formula & symmetry & method & result \\
\hline
hexagonal WCu & P63/mmc, no. 194 & DFT (LDA) & unit cell volume (Z = 2) 57.87 Å³; volume per atom 14.47 Å³ \\
rhombohedral Tl2O (thallium(I) oxide) & R-3m, no. 166 & PET-MAD (a learned potential that was trained on r²SCAN), at its own relaxed structure and not DFT's & volume of the unit cell (hexagonal axes) 427.1 Å³; number of formula units Z 6 \\
Heusler LiPd2Ge & - & PBE+D3 & unit cell volume 214.2 Å³; number of atoms in the cell 16; volume per atom 13.39 Å³ \\
CrZrSe3F & P3m1 & r²SCAN+rVV10 & unit cell volume 118.5 Å³; number of formula units Z 1 \\
rhombohedral CsLa3Te4 & R-3m, no. 166 & r²SCAN+rVV10 & cell volume V (hexagonal axes) 912.0 Å³; number of atoms in the cell 24 \\
rhombohedral Ta2CoAl3 & R-3m, no. 166 & r²SCAN+rVV10 & unit-cell volume (hexagonal axes, 18 atoms) 260.3 Å³ \\
hexagonal Lu3Pd3SbAs2 & P-62m, no. 189 & DFT-PBEsol & unit cell volume 168.6 Å³; number of formula units Z 1 \\
orthorhombic Nd2MoN4 & Fddd, no. 70 & DFT-r2SCAN & volume of the conventional unit cell 910.6 Å³; number of atoms in the cell 56; volume per atom 16.26 Å³ \\